Computed values

PtNi<sub>2</sub>Co in Pmm2 | r2SCAN meta-GGA | average volume per atom 12 Å3/atom
BaGe<sub>2</sub>O<sub>4</sub> in Pnma | r2SCAN meta-GGA | average volume per atom 17 Å3/atom